r2SCAN gives Cu2Pd5 (C2/c, No. 15) an energy above the convex hull of 34 meV/atom, a cohesive energy of 4.08 eV per atom, a DOS(E_F) of 1.04 per eV per atom, a γ_band of 17.08 mJ/(mol K²) and a mass density of 11.11 g/cm^3.